Calculated properties

r²SCAN gives monoclinic Mo2Rh5Pt2 (C2/m) an interband contribution to ε_2 at 0.5 eV of 180, an interband contribution to ε_2 at 0.75 eV of 120, an interband contribution to ε_2 at 1 eV of 96, an interband contribution to ε_2 at 1.25 eV of 76, an interband contribution to ε_2 at 1.5 eV of 60 and an interband contribution to ε_2 at 2 eV of 45. r2SCAN+rVV10 predicts that BaSr3Zr4Se12 (Pm) has an electric field gradient (EFG) V_zz at barium nuclei of 6.43 ×10²¹ V/m², an asymmetry parameter of the electric field gradient at Ba of 0.18, a magnitude of the Ba quadrupole coupling constant of 36.7 MHz and a highest NQR transition frequency for Ba of 18.5 MHz. r2SCAN+U predicts that monoclinic K4Co3F12 (C2/m) has a volume of 13.6 A^3/atom. r2SCAN with HSE06 band edges gives the point defect C(O) in tetragonal Na2HgO2 (I4/mmm) (in the growth that favours it most) a midgap formation energy of 6.28 eV. r2SCAN+U predicts that orthorhombic Ba2Tb2Mn4O11 (Ibam) has a m_e* of 1.50 m_0. r²SCAN gives tetragonal Sc5Au4Sn (P4/mmm) a C_abs/V of a small sphere in water (400–700 nm) of 23 μm²/μm³ and a C_abs/V of a small sphere in water (700–1350 nm) of 7.6 μm²/μm³. r2SCAN+rVV10 gives P212121 BaGeO3(001) on P63/m Si3N4(11-20) a work of separation per unit area of 2.09 J/m2, a minimum interfacial distance of 1.66 Å and an interface dipole barrier of -2.71 eV. r2SCAN+rVV10 predicts that C18H10FeN6Pd (Pnnm) has a calculated direct band gap of 2.16 eV. r2SCAN+rVV10 shifted to the HSE06 gap predicts that triclinic C20H26Cl6N6O4Pu (P-1) has a n(589 nm) at 15° from the a axis of 1.60, a refractive index for 589 nm light polarised at an angle of 34° to the b-axis of 1.78 and a refractive index at 50° from [001] at a wavelength of 589 nm of 1.96. r2SCAN+rVV10 with HSE06 band edges gives the point defect C(Sb) in rhombohedral ordered Ga0.8Al0.2Sb (R3m) (site 3a at 0 0 0.85) a (0/1-) charge transition level above the VBM of 0.02 eV and a (0/1-) charge transition level below the CBM of 0.94 eV. r²SCAN predicts that monoclinic NaTlP2O6 (C2/c) has an E above hull of 56 meV per atom, a cohesion energy of 4.84 eV per atom, a ρ of 4.29 g/cc and a SOC-corrected formation energy of -2.122 eV per atom. r²SCAN gives rhombohedral La4BiSe3 (R-3m) a magnetization M of 0.00 μ_B/atom. r2SCAN+rVV10 gives monoclinic La4N2S3 (C2/m) a highest phonon frequency ω_max of 607 1/cm, a frequency of the highest longitudinal optical (LO) mode at the Γ point of 607 1/cm, a ⟨ω_ph⟩ of 213 1/cm, a Debye temp. (from avg. phonon frequency) of 408 K, a maximum phonon gap width Δω_max of 0 1/cm and a zero-point energy (ZPE) of 39.6 meV per atom. r2SCAN+rVV10 predicts that I-42d AgAlS2(101) with a P63/mcm Zr5Al3C(10-10) overlayer has a minimum interfacial distance of 2.34 Å and an interface dipole barrier of 0.256 eV. PET-OMat-S (machine-learned potential) predicts that monoclinic Y3Ru2Zn4 (C2/m) has a bulk modulus of 73 GPa. r²SCAN gives tetragonal Mn2Ni9Al (P4/mmm) an E_form of -0.27 eV per atom. r²SCAN gives rhombohedral Sc3HfPd4 (R-3m) a perceptual lightness L* of 71, a CIELAB a* of 8, a color parameter b* of 27 and a chroma in the CIE L*a*b* colour space of 28. r²SCAN predicts that tetragonal SnSb4O12 (I4/mmm) has a m_e* of 0.33 m_0. DFT-LDA gives TaAs (P-62m) a calculated E_gap of 0.00 eV. r²SCAN gives La7Y (P-6m2) an E above hull of 26 meV per atom, a cohesion energy of 3.93 eV per atom and a ρ of 5.80 g/cc. r2SCAN+rVV10 and r2SCAN predicts that monoclinic AuIn5Te8 (C2) (remark: signs depend on the cell's orientation) has a piezoelectric coefficient e14 of -0.04 C/m2, a piezoelectric coefficient e16 of -0.15 C/m2, a piezoelectric coefficient e21 of -0.18 C/m2, a piezoelectric coefficient e22 of 0.03 C/m2, a piezoelectric coefficient e23 of 0.18 C/m2 and a piezoelectric coefficient e25 of -0.02 C/m2. r2SCAN+rVV10 predicts that Zr0.51Ti0.32Hf0.17O2 glass (remark: a learned potential made the glass) has a mass density of 5.707 g/cc, a modulus of elasticity of 135 GPa, an average number of nearest neighbors per cation of 6.33, an average bond distance of 2.078 Å and a per-atom formation energy of -3.56 eV per atom. r2SCAN+rVV10 gives Pm-3m SrTl(110) on Pna21 LiB3O5(100) a minimum interfacial distance of 2.42 Å and an interface dipole barrier of 0.06 eV. DFT-LDA predicts that Cr3Si (Fm-3m) has a θ_D from the mean sound velocity of 555.0 K. In experiments on Cr3Si (Pm-3n), the Debye temperature is 439 K (film, Bloch-Grüneisen fit with parallel resistor, resistivity fit). r²SCAN gives hexagonal Cr9S14 (P6/m) an average surface energy γ_avg of the Wulff particle of 0.51 J/m2, an area fraction of the dominant facet family in the Wulff shape of 55 %, a Wulff shape flatness of 1, a crystal elongation from the Wulff construction of 1.51, a Wulff crystal sphericity of 0.92 and an energy of formation of a 5 nm nanocrystal of -0.847 eV per atom. r²SCAN predicts that tetragonal Ni9Ge2Sb (P4/mmm) has a 5s-projected electron count per Sb site in the occupied bands of 1.6, a centre of gravity of the occupied Sb 5s states with respect to the Fermi energy of -11.19 eV, a 5p-projected electron count per Sb site in the occupied bands of 3.5 and a centre of gravity of the occupied Sb 5p states with respect to the Fermi energy of -5.71 eV. r2SCAN+rVV10 with HSE06 band edges predicts that the point defect V(H) in triclinic ZnC6H2O4N2·2H2O (P-1) (site 2i at 0.2 0.75 0.64) (remark: further charges may be stable) has an unpaired-electron count n_unp at a net charge of +1 of 0.00, an unpaired-electron count n_unp at a net charge of 0 of 1 and an unpaired-electron count n_unp at a net charge of -1 of 0.00. r²SCAN predicts that Ti4SnC2Sb (P-6m2) has a 3d-projected electron count per Ti site in the occupied bands of 2.9, a centre of gravity of the occupied Ti 3d states with respect to the Fermi energy of -2.64 eV, a 5s-projected electron count per Sn site in the occupied bands of 1.5, a centre of gravity of the occupied Sn 5s states with respect to the Fermi energy of -7.77 eV, a 5p-projected electron count per Sn site in the occupied bands of 2.9 and a centre of gravity of the occupied Sn 5p states with respect to the Fermi energy of -3.48 eV. r²SCAN predicts that orthorhombic Zr2NbVC2N2 (Pmm2) (1 + 1 superlattice) has a density of states within about 0.4 eV of the Fermi energy of 0.389 states/eV per atom. r2SCAN+rVV10 predicts that monoclinic CsTlHgCl4 (P21/m) has an E above hull of 36 meV per atom, a cohesion energy of 2.69 eV per atom, a ρ of 5.20 g/cc and a SOC-corrected formation energy of -1.359 eV per atom. r²SCAN gives monoclinic EuTaO4 (C2/c) (at 600 K) an intragranular κ_lat along the a axis (grain size 100 nm) of 2.9 W/m-K, a b-axis κ_ph within one 100 nm crystallite of 2.1 W/m-K and a lattice thermal conductivity κ_L of an individual 100 nm crystallite along the c axis of 2.9 W/m-K. r2SCAN+rVV10 gives I4/mmm Sr2ZnN2(001) with a F-43m SiC(100) overlayer a minimum interfacial distance of 2.57 Å.